DFT results

compound & symmetry & system & method & remark & result \\
\hline
double perovskite Sr₂CaWO₆ & P2₁/c & Ca_{Sr} center, growth conditions giving the lowest defect formation energy & r2SCAN with HSE06 band edges & further charges may be stable & formation energy with Fermi level at valence band top (charge 0) 0.17 eV \\
Ti₃Zn₂N & P4₁32 & - & DFT (r2SCAN) & - & shear modulus 107 GPa; Young's modulus 260 GPa \\